First-principles data

Q: What does r2SCAN meta-GGA give for Al2 La2 Y1 [Immm, #71]?
A: The electric field gradient V_zz at Al is 1.19 ×10²¹ V/m², the asymmetry parameter of the electric field gradient at Al is 0.96, the Al NQCC (absolute value) is 4.23 MHz and the frequency of the uppermost Al NQR line is 1.13 MHz.

Q: What does DFT (PBEsol) give for CuPt-ordered GaAlAs2 [R3m]?
A: The average volume per atom is 22.8 Å³/atom.

Q: What does r2SCAN meta-GGA give for Hg2 Mg5 Pr1 [Immm, #71]?
A: The density is 5.76 g/cm^3, the energy relative to competing phases is 7 meV/atom and the DOS at the Fermi level is 0.36 per eV per atom.

Q: What does r2SCAN meta-GGA give for Ag1 Au1 P2 Rb4 [C2/m, #12]?
A: The bandgap (r2SCAN, SOC not included) is 1.23 eV.

Q: What does r2SCAN meta-GGA give for Ag1 O4 Rb2 Sb1 [P4/mmm, #123]?
A: The r2SCAN high-frequency relative permittivity is 4.44.

Q: What does HSE06 hybrid DFT give for Co1 Cu1 Ni1 Sn2 [P3m1, #156]?
A: The calculated VBM–CBM gap is 0.00 eV.

Q: What does r2SCAN meta-GGA give for the neutral S vacancy (V_S) in cubic GaMo4S8 (site 16e at 0.14 0.14 0.14, S-rich)?
A: The formation energy of the unrelaxed defect is 3.77 eV and the total magnetic moment change ΔM is 0.0 Bohr magnetons.

Q: What does r2SCAN meta-GGA give for B3 Li6 O9 Yb1 [P21/c, #14]?
A: The enthalpy of formation is -2.61 eV/atom.

Task: estimate the DFT (PBEsol) result for Cd1 Hg4 Se2 Te3 [R3m, #160].
Answer: lowest q = 0 optical phonon frequency ν_opt (minus sign if imaginary) 16.05 cm-1

Task: estimate the EAM (force field) result for the (010) surface of Fe5Ni [C2/m] (14.6 Å film) (remark: not the ground state).
Answer: surface energy γ 1.71 J m⁻²

Q: What does r2SCAN+rVV10 give for Pt1 Sr4 [Cmce, #64]?
A: The elastic constant C11 is 38.5 GPa, the elastic constant C12 is 8.7 GPa, the elastic constant C13 is 11.3 GPa, the elastic constant C22 is 31.6 GPa, the elastic constant C23 is 6.8 GPa and the elastic constant C33 is 34.0 GPa.

Q: What does r2SCAN meta-GGA give for Ag2 Cs3 H6 Na1 [P-3m1, #164]?
A: The average partial charge on cesium by Bader partitioning is 0.77 e, the average partial charge on sodium by Bader partitioning is 0.85 e, the average partial charge on silver by Bader partitioning is -0.01 e and the average partial charge on hydrogen by Bader partitioning is -0.53 e.

Q: What does r2SCAN meta-GGA give for La4 N3 O1 [Pm-3m, #221]?
A: The elastic constant C11 is 238 GPa, the elastic constant C12 is 81.5 GPa and the elastic constant C44 is 68.0 GPa.

Q: What does r2SCAN+rVV10 give for Br4 In2 Pb1 [C2/m, #12]?
A: The average volume per atom is 32.8 Å³/atom.

Task: estimate the r2SCAN+rVV10 result for AmOI [P4/nmm].
Answer: Bader volume averaged over Am sites 19.1 Å³, Bader volume averaged over O sites 12.1 Å³ and Bader volume averaged over I sites 42.8 Å³

Task: estimate the r2SCAN meta-GGA result for the (100) surface plane of Ga2 Mg1 N4 Si1 [I-42m, #121] (9.1 Å film).
Answer: CBM depth below vacuum 5.70 eV

Task: estimate the r2SCAN+rVV10 result for Au1 Br7 Te1 [P-1, #2].
Answer: enthalpy of formation -0.29 eV/atom

Task: estimate the r2SCAN meta-GGA result for sodium tricyanomethanide [P-1, #2].
Answer: average partial charge on sodium by Bader partitioning 0.90 e, average partial charge on carbon by Bader partitioning 0.81 e and average partial charge on nitrogen by Bader partitioning -1.38 e

Q: What does HSE06 hybrid DFT give for F6 K2 Mn1 Zn1 [Fm-3m, #225]?
A: The max. abs. magnetic moment per Mn atom (within atomic spheres) is 4.25 Bohr magnetons.

Q: What does r2SCAN meta-GGA give for As3 Cu4 Sr1 [P4/mmm, #123]?
A: The reflectance at 450 nm is 43 %, the reflectance at 550 nm is 44 %, the reflectance at 633 nm is 37 % and the reflectance at 650 nm is 36 %.

Q: What does r2SCAN+SOC give for electrons in LaInO3 [P63/mmc]?
A: The thermopower S with 1e+18 carriers/cm³ at 300 K is -377 μV/K, the thermopower S with 1e+19 carriers/cm³ at 300 K is -189 μV/K and the thermopower S with 1e+20 carriers/cm³ at 300 K is -60 μV/K.

Task: estimate the r2SCAN with HSE06 band edges result for VPd3 on GaN(0001) (remark: this method failed its lab check).
Answer: electron Schottky barrier 1.15 eV and hole Schottky barrier 2.01 eV

Q: What does r2SCAN+rVV10 give for Cl6 K1 Mg1 Pb1 [P-31c, #163]?
A: The energy above the convex hull is 74 meV/atom, the cohesive energy is 3.24 eV/atom, the density is 3.08 g/cm^3 and the formation energy with SOC is -1.682 eV/atom.

Q: What does r2SCAN meta-GGA give for monoclinic yttria [C2/m, #12] (+3% biaxial strain in the (010) plane)?
A: The hole effective mass m_h* harmonically averaged over directions is 1.387 m_e, the elastic strain energy is 19.46 meV/atom and the ⟨σ_∥⟩ (tension positive) is 7.707 GPa.

Q: What does r2SCAN+rVV10 with HSE06 band edges give for the monoclinic SrBiO3 (010)/orthorhombic SrZrO3 (001) interface?
A: The ΔE_v (SrBiO3 relative to SrZrO3) is 1.82 eV and the ΔE_c (SrBiO3 relative to SrZrO3) is -2.40 eV.

Task: estimate the r2SCAN meta-GGA result for S1 Sc2 Se2 [C2/m, #12].
Answer: elastic constant C11 109 GPa, elastic constant C12 28.5 GPa, elastic constant C13 27.4 GPa, elastic constant C22 113 GPa, elastic constant C23 31.3 GPa and elastic constant C33 99.1 GPa

Task: estimate the r2SCAN+rVV10 result for C15H17AgN2O2S [P-1, #2].
Answer: elastic constant C45 -0.5 GPa, elastic constant C46 -2.2 GPa and elastic constant C56 4.1 GPa

Q: What does HSE06 hybrid DFT give for holes trapped by the film itself in amorphous LaAlO3 (mean over sites) (remark: this method failed its lab check; a learned potential made the glass)?
A: The effective U for charge state +1 is -0.63 eV.

Task: estimate the r2SCAN meta-GGA result for Ga1 Rh2 Si1 Y1 [P4/nmm, #129] (remark: metallic, and in good metals electrons carry most of the heat).
Answer: Pugh's ratio B/G 3.53, longitudinal acoustic velocity 5.28 km/s, transverse speed of sound 2.39 km/s, mean sound velocity v_m 2.70 km/s, Debye temperature 313 K and κ_L,min 0.85 W/m-K

Task: estimate the r2SCAN with HSE06 band edges result for O on the F site (O_F) in L-Mg2NF (remark: further charges may be stable).
Answer: zero-phonon line (ZPL) for electron capture at q = 0 2.56 eV, E_rel (e⁻ capture at q = 0) 0.99 eV, average phonon energy ⟨ħω⟩ for electron trapping at a defect of charge 0 58 meV, lower limit on the Huang–Rhys factor for electron capture by a center of charge 0 17.0, classical ΔE_b for nonradiative electron capture at charge 0 0.63 eV and emission peak energy for radiative electron capture in charge state 0 1.57 eV

Q: What does HSE06 hybrid DFT give for Ga1 Na1 S1 Te1 [Cc, #9] (on the lattice of AgGaSTe)?
A: The calculated VBM–CBM gap is 2.92 eV.

Q: What does B3LYP give for RbBiSe2 [R-3m]?
A: The calculated VBM–CBM gap is 2.12 eV.